HSE06 with spin–orbit coupling predicts that WY3B7 (Cmcm, #63) has a S_a (undoped, 300 K) of -33 uV/K, a S_a (undoped, 600 K) of -18 uV/K, a S_a (undoped, 900 K) of -15 uV/K, a S_b (undoped, 300 K) of -17 uV/K, a S_b (undoped, 600 K) of -8 uV/K and a S_b (undoped, 900 K) of -10 uV/K.

HSE06 with spin–orbit coupling gives AlInZnTe3Se (P1, #1) an intrinsic Seebeck coefficient along the direction of highest electrical conductivity at 900 K of -2 uV/K, a thermopower S at 900 K (undoped, direction of second-highest electrical conductivity) of -271 uV/K and a Seebeck coefficient S of the undoped material at 900 K along the principal axis of lowest conductivity of -434 uV/K.

HSE06 with spin–orbit coupling gives WMo2Te2Se4 (P3m1) an intrinsic thermopower at 600 K of -387 uV/K and an intrinsic thermopower at 900 K of -241 uV/K.

r2SCAN with spin–orbit coupling gives CdAg2SiSe2S2 (Fmm2, #42) (remark: The undoped crystal's own electrons and holes change the coefficient by 10 μV/K or more up to 10¹⁸ per cm³ at 900 K, and the second set's often at heavier doping and lower temperature too. Those values hang on the gap, and on giving electrons and holes the same relaxation time. r2SCAN usually makes a gap too narrow. HSE06 gives these bands a gap of 1.54 eV) an intrinsic thermopower at 600 K of -543 uV/K and an intrinsic thermopower at 900 K of -375 uV/K.

r2SCAN with spin–orbit coupling gives BaCu2SnSeS3 (P1) (remark: The undoped crystal's own electrons and holes change the coefficient by 10 μV/K or more up to 10¹⁸ per cm³ at 900 K, and the second set's often at heavier doping and lower temperature too. Those values hang on the gap, and on giving electrons and holes the same relaxation time. r2SCAN usually makes a gap too narrow. HSE06 gives these bands a gap of 1.97 eV) an intrinsic thermopower at 600 K of -658 uV/K and an intrinsic thermopower at 900 K of -428 uV/K.

r2SCAN with spin–orbit coupling predicts that CdAl4As4S (R3m) has an intrinsic thermopower at 900 K of -556 uV/K.

r2SCAN with spin–orbit coupling predicts that marcasite-type ruthenium ditelluride (Pnnm, #58) (remark: The undoped crystal's own electrons and holes change the coefficient by 10 μV/K or more up to 10¹⁸ per cm³ at 600 K and up to 10¹⁹ at 900 K, and the second set's often at heavier doping and lower temperature too. Those values hang on the gap, and on giving electrons and holes the same relaxation time. r2SCAN usually makes a gap too narrow. HSE06 gives these bands a gap of 0.97 eV) has a c-axis Seebeck coefficient α_c (undoped, T = 300 K) of 387 uV/K, a c-axis Seebeck coefficient α_c (undoped, T = 600 K) of 171 uV/K and a c-axis Seebeck coefficient α_c (undoped, T = 900 K) of 78 uV/K.

r2SCAN with spin–orbit coupling predicts that Na3As-type trisodium phosphide (remark: The undoped crystal's own electrons and holes change the coefficient by 10 μV/K or more up to 10¹⁸ per cm³ at 900 K, and the second set's often at heavier doping and lower temperature too. Those values hang on the gap, and on giving electrons and holes the same relaxation time. r2SCAN usually makes a gap too narrow. HSE06 gives these bands a gap of 1.08 eV) has an intrinsic thermopower at 600 K of -671 uV/K and an intrinsic thermopower at 900 K of -431 uV/K.